1. tetragonal AgGaSe$_2$(101) deposited on chalcopyrite MgGeP$_2$(101), lattice match 2: r2SCAN+rVV10 with HSE06 band edges (remark: this method missed its lab check) valence-band edge of AgGaSe$_2$ above that of MgGeP$_2$ 0.17 eV, conduction-band edge of AgGaSe$_2$ above that of MgGeP$_2$ -0.53 eV
2. hexagonal MoS$_2$(0001) deposited on X$_1$-La$_2$SiO$_5$(010): r2SCAN+rVV10 work of separation W$_{sep}$ 0.37 J/m2, minimum distance across the interface d$_{min}$ 2.62 angstrom, interface dipole potential step ΔV 0.18 eV
3. orthorhombic Gd$_2$ZrO$_5$ (Cmcm): DFT-r2SCAN elastic compliance constant s$_{11}$ at T = 0 K 6.76 1/TPa, elastic compliance constant s$_{22}$ at T = 0 K 5.56 1/TPa, elastic compliance constant s$_{33}$ at T = 0 K 5.02 1/TPa, elastic compliance constant s$_{12}$ at T = 0 K -2.59 1/TPa, elastic compliance constant s$_{13}$ at T = 0 K -1.40 1/TPa, elastic compliance constant s$_{23}$ at T = 0 K -1.16 1/TPa
4. monoclinic Sn$_2$SeS (P2$_1$/m), temperature: 600, bands: hse06, carriers: holes, doping: 19: strained cells' levels (r2SCAN, without spin-orbit coupling) deformation potential E$_{def}$ of the valence band 3.9 eV
5. tetragonal AgCuZnSiTe$_4$ (I$\bar{4}$), strontium substitutional on silver ($\mathrm{Sr_{Ag}}$), in the growth regime where the defect forms most readily: r2SCAN+rVV10 with HSE06 band edges defect formation energy with E$_F$ halfway between the VBM and CBM 2.40 eV
6. Zr6AgBi (Fmmm): DFT-r2SCAN D(E$_F$) with spin-orbit interaction 0.97 per eV per atom
7. rhombohedral Bi$_3$InTe$_6$ (R3m): r2SCAN+SOC (remark: The undoped crystal's own electrons and holes change the coefficient by 10 μV/K or more up to 10¹⁹ per cm³ at 300 K, up to 10²⁰ at 600 K and up to 10²⁰ at 900 K, and the second set's often at heavier doping and lower temperature too. Those values, of which some even have their sign reversed, hang on the gap, and on giving electrons and holes the same relaxation time. r2SCAN usually makes a gap too narrow. HSE06 gives these bands a gap of 0.03 eV) intrinsic S at T = 300 K (DOS scattering model) -111 μV/K, intrinsic S at T = 600 K (DOS scattering model) -80 μV/K, intrinsic S at T = 900 K (DOS scattering model) -61 μV/K
8. rhombohedral ordered Cs0.375Rb0.125K0.5Br (R-3m): r2SCAN+rVV10 E$_{hull}$ 27 meV atom⁻¹, cohesion energy 3.15 eV per atom, D$_{calc}$ 3.33 g/cm^3
9. tetragonal TiCo$_2$Rh (P4/mmm): DFT-PBEsol D(E) averaged from about 0.4 eV below to about 0.4 eV above E$_F$ 1.289 states/eV per atom
10. CdFe2I8 (C2/m): r2SCAN+U+rVV10 magnetic moment per atom 0.00 Bohr magnetons per atom
11. tetragonal Ra$_2$AgScO$_4$ (P4/mmm): DFT-r2SCAN absolute value of eQV_zz/h at the scandium nucleus 27.5 MHz, maximum scandium nuclear quadrupole resonance (NQR) frequency 5.89 MHz
12. cubic NbCoCuAl (F$\bar{4}$3m): DFT-r2SCAN Al 3p PDOS per atom integrated over occupied states 2.6, aluminum 3p band centre (filled states only, Fermi level at zero) -3.64 eV
13. cubic RuSe$_2$, (210) face: r2SCAN+rVV10 specific surface energy 1.61 J/m2
14. hexagonal ZnIn$_2$S$_4$ (P6$_3$mc): r2SCAN+rVV10 and r2SCAN maximum e$_{33}$ over all directions 1.09 C/m², largest longitudinal piezoelectric charge coefficient 18.0 pC/N, max. piezo charge constant d (shear mode) 13.7 pC/N, hydrostatic d coefficient magnitude 15.7 pC/N, highest longitudinal piezoelectric coefficient g 144 mV m/N, square of the maximum thickness-mode electromechanical coupling factor 14.8 %
15. orthorhombic CsCuZrS$_3$ (Cmcm): DFT-r2SCAN magnetic moment per atom 0.00 Bohr magnetons per atom
16. P42/mnm IrO2(110) on R-3m GeSb2Te4(0001): r2SCAN+rVV10 (remark: this method failed a lab check: work of separation) work of separation W$_{sep}$ 0.89 J/m2
17. NaGdOSe (I-4m2): DFT-r2SCAN Gd 5d PDOS per atom integrated over occupied states 1.4, Gd 5d-band center vs. VBM (occupied states) -3.73 eV, Gd 4f PDOS per atom integrated over occupied states 7.1, Gd 4f-band center vs. VBM (occupied states) -4.33 eV, O 2p PDOS per atom integrated over occupied states 4.8, O 2p-band center vs. VBM (occupied states) -3.96 eV
18. rhombohedral Tl$_4$TmY$_3$S$_8$ (R$\bar{3}$m): r2SCAN+rVV10 electron effective mass in the ab plane 1.1 m_0, m$_e$*[001] 0.65 m_0
19. tetragonal PbSnTe$_2$ (P4/mmm), p-type carriers: r2SCAN+SOC (remark: The undoped crystal's own electrons and holes change the coefficient by 10 μV/K or more up to 10¹⁹ per cm³ at 300 K, up to 10¹⁹ at 600 K and up to 10²⁰ at 900 K, and the second set's often at heavier doping and lower temperature too. Those values hang on the gap, and on giving electrons and holes the same relaxation time. r2SCAN usually makes a gap too narrow. HSE06 gives these bands a gap of 0.04 eV) thermopower S with 1e+20 carriers/cm³ at 300 K 53 μV/K, thermopower S with 1e+21 carriers/cm³ at 300 K 41 μV/K
20. tetragonal VCrMn$_2$ (P4/mmm): DFT-r2SCAN bare Drude plasma energy 4.87 eV, smallest principal value of unscreened ħω_p 4.82 eV, energy of the lowest plasmon mode 15.27 eV, solar energy absorption of an opaque layer 49 %, T$_{vis}$ of a 10 nm film 23 %, spectral width of the hyperbolic regime 0.00 eV
21. monoclinic SnCdHgZnS$_4$ (Pm): DFT-PBEsol mean nearest-neighbour distance 2.416 angstrom, b-axis length 3.959 angstrom, Sn-site bond length averaged over the 4 nearest neighbours 2.835 angstrom
22. cubic Mg$_{17}$Ga$_{12}$ (I$\bar{4}$3m): DFT-r2SCAN G 20.8 GPa, elastic modulus 55.0 GPa, Poisson coefficient 0.32, D$_{calc}$ 3.72 g/cm^3, bulk modulus of elasticity 51.3 GPa, universal anisotropy index A^U 0.32
23. orthorhombic CsFe$_2$S$_3$ (Cmcm): DFT-HSE06 ion-clamped dielectric constant 5.27, RI 2.30, birefringence δ 0.619, electronic zero-frequency reflectivity R(0) 0.155, optical polarizability 20.9 Å³ per formula unit
24. rhombohedral Sr$_2$AuO$_2$Br (R$\bar{3}$m): DFT-PBEsol lowest optical phonon frequency at Γ (imaginary shown as negative) 52.83 cm⁻¹, isotropic average of the lattice thermal conductivity tensor at 300 K 3.323 W/mK, lattice thermal conductivity perpendicular to the c axis at 300 K 3.662 W/mK, lattice thermal conductivity κ$_L$ along c at 300 K 2.645 W/mK, average lattice thermal conductivity of the isotopically pure crystal at 300 K 3.341 W/mK